optB88-vdW predicts that TiSnPtSe6 [P3m1] has a unit-cell volume (Z = 1) of 212.6 Å³. r²SCAN gives tetragonal LaSbO3 [I4mm] a unit cell volume (10 atoms) of 166.3 Å³ and a volume per atom of 16.63 Å³.